Simulation summary

When B_Si-Al_Si in 4H-SiC is calculated with HSE06 (remark: shallow levels aren't counted), the highest thermodynamically stable charge state is 0 e and the lowest stable charge state q_min is -2 e.
We ran HSE06 on Zn_Ga-Ga_Zn in ZnGaInO₄ (space group P2/m) (modeled as an ordered alloy) (remark: shallow levels aren't counted) and found that its highest thermodynamically stable charge state is 1 e and its lowest stable charge state q_min is 0 e.